Calculated properties

AsGaInSb [P222_1, orthorhombic] by DFT (PBEsol) (remark: doubtful) → n(193 nm) 0.771